At the DFT (r2SCAN) level, AgMg2F5 (Cmcm) (temperature: 300 K) shows a lattice thermal conductivity along the a axis of 4.4 W m⁻¹ K⁻¹, a κ_lat (b axis) of 3.1 W m⁻¹ K⁻¹ and a lattice thermal conductivity along the c axis of 3.4 W m⁻¹ K⁻¹.